Calculated properties

AgAlHg₂S₄ in I4̄2m, No. 121, sulfur vacancy, in the growth that favours it most | r2SCAN with HSE06 band edges (remark: further charges may be stable) | E_form (E_F at midgap): 1.27 eV